Simulation summary

| Formula | Space group | Case | Theory | Remark | Seebeck coefficient α for a doping density of 1e+18/cm³ at 300 K [μV K⁻¹] | Seebeck coefficient α for a doping density of 1e+19/cm³ at 300 K [μV K⁻¹] | Seebeck coefficient α for a doping density of 1e+20/cm³ at 300 K [μV K⁻¹] | Seebeck coefficient α for a doping density of 1e+21/cm³ at 300 K [μV K⁻¹] |
|---|---|---|---|---|---|---|---|---|
| trigonal ZnPdTeO6 | P-31c, no. 163 | n-type conduction | HSE06 with spin–orbit coupling | - | -667 | -469 | -275 | -107 |
| orthorhombic AlNbO4 | Pbcn, no. 60 | hole-type charge carriers | r²SCAN with spin–orbit coupling | - | 630 | 432 | 240 | 96 |
| trigonal Sr3Mg2Cu2Sb4 | P-3m1, no. 164 | n-type conduction | r²SCAN with spin–orbit coupling | The undoped crystal's own electrons and holes change the coefficient by 10 μV/K or more up to 10¹⁹ per cm³ at 600 K and up to 10²⁰ at 900 K, and the second set's often at heavier doping and lower temperature too. Those values, of which some even have their sign reversed, hang on the gap, and on giving electrons and holes the same relaxation time. r2SCAN usually makes a gap too narrow. HSE06 gives these bands a gap of 0.60 eV | -540 | -344 | -158 | -54 |
| rhombohedral LaMg3Bi3 | R-3, no. 148 | n-type conduction | r²SCAN with spin–orbit coupling | The undoped crystal's own electrons and holes change the coefficient by 10 μV/K or more up to 10¹⁹ per cm³ at 600 K and up to 10¹⁹ at 900 K, and the second set's often at heavier doping and lower temperature too. Those values, of which some even have their sign reversed, hang on the gap, and on giving electrons and holes the same relaxation time. r2SCAN usually makes a gap too narrow. HSE06 gives these bands a gap of 0.48 eV | -633 | -435 | -239 | -57 |
| monoclinic CaGeO3 | C2/c, no. 15 | hole-type charge carriers | r²SCAN with spin–orbit coupling | - | 675 | 478 | 285 | 124 |
| monoclinic Bi3SbSe6 | P21/m, no. 11 | n-type conduction | r²SCAN with spin–orbit coupling | The undoped crystal's own electrons and holes change the coefficient by 10 μV/K or more up to 10¹⁸ per cm³ at 600 K and up to 10¹⁹ at 900 K, and the second set's often at heavier doping and lower temperature too. Those values hang on the gap, and on giving electrons and holes the same relaxation time. r2SCAN usually makes a gap too narrow. HSE06 gives these bands a gap of 0.86 eV | -440 | -250 | -100 | -33 |
| PbVO3Cl | Pnma | holes | r²SCAN with spin–orbit coupling | - | 716 | 518 | 322 | 143 |
| orthorhombic SrGeOSe2 | P212121, no. 19 | hole-type charge carriers | r²SCAN with spin–orbit coupling | - | 510 | 315 | 143 | 50 |
| rhombohedral BiSc(BO3)2 | R-3, no. 148 | n-type conduction | r²SCAN with spin–orbit coupling | - | -650 | -452 | -259 | -100 |
| TlC3H2Se | P-1 | electrons | r²SCAN with spin–orbit coupling | - | -451 | -261 | -124 | -58 |
| Gd2S3-type Sc2O3 | - | hole-type charge carriers | r²SCAN with spin–orbit coupling | - | 690 | 492 | 298 | 112 |
| tetragonal Ba2HfSe2S2 | I4/mmm, no. 139 | hole-type charge carriers | HSE06 with spin–orbit coupling | - | 472 | 282 | 146 | 70 |
| GaAs | P42/mnm | holes | r²SCAN with spin–orbit coupling | The undoped crystal's own electrons and holes change the coefficient by 10 μV/K or more up to 10¹⁸ per cm³ at 900 K, and the second set's often at heavier doping and lower temperature too. Those values hang on the gap, and on giving electrons and holes the same relaxation time. r2SCAN usually makes a gap too narrow. HSE06 gives these bands a gap of 1.24 eV | 421 | 242 | 105 | 37 |
| tetragonal LaCuOTe | P4/nmm, no. 129 | hole-type charge carriers | r²SCAN with spin–orbit coupling | - | 434 | 244 | 102 | 39 |
| MoO2Cl2·H2O | Pmn21 | electrons | r²SCAN with spin–orbit coupling | - | -759 | -561 | -362 | -159 |
| monoclinic BiInTe3 | P21/m, no. 11 | hole-type charge carriers | HSE06 with spin–orbit coupling | - | 478 | 339 | 166 | 42 |